[AMSET without the carriers' screening of phonons (r2SCAN's bands fitted to HSE06's, with spin-orbit coupling)] Ru2InGa4Al [Pnnm], temperature: 600, bands: hse06, carriers: holes, doping: 19: AMSET hole drift mobility at T = 600 K = 82 cm2/V·s, hole drift mobility along the second-best axis at T = 600 K from AMSET = 102 cm2/V·s, relative contribution of polar optical phonons to hole scattering in the pure crystal at 600 K = 98 %, polar optical phonon scattering rate of holes in the pure crystal at 600 K = 74.8 per ps, hole drift mobility μ computed using AMSET at a carrier density of 10¹⁹ cm⁻³ and 600 K = 78 cm2/V·s, AMSET-predicted p-type electrical conductivity at a carrier density of 10¹⁹ cm⁻³ and T = 600 K = 136 S/cm
[r2SCAN with HSE06's shift] non-crystalline Si–La–O (31.9 at.% Si, 1.7 at.% La and 66.4 at.% O) (remark: a learned potential made the glass): refractive index (633 nm) = 1.475